Computed values

Ca2SnZn2 (space group No. 65) by DFT-r2SCAN → size of the Zn NMR quadrupolar coupling C_Q 17.4 MHz, highest NQR transition frequency for Zn 4.64 MHz, EFG tensor eigenvalue V_zz for Sn -18.0 ×10²¹ V/m², EFG asymmetry parameter η at the Sn site 0.81
C5HfTa2TiV (space group No. 6) by SCAN+rVV10 (remark: doubtful: it includes the strain energy of another functional's geometry) → energy relative to the composition-weighted average of Ti2VTa2C5 and Hf2VTa2C5 in their R3m forms 10.88 meV atom⁻¹
SrIr6In12 (space group R-3m) by DFT-r2SCAN → R(450 nm) 47 %, R(550 nm) 49 %, R(633 nm) 52 %, R(650 nm) 52 %
Sr3Au3Zn2 (space group Cmcm) by DFT-r2SCAN → CIELAB lightness L* 82, a* 0.00, b* 2, metric chroma C*_ab 2